Simulation summary

CsAu$_{2}$P (010) (Cmcm, No. 63), 14.4 Å film by HSE12 => surface ionization energy 3.6 eV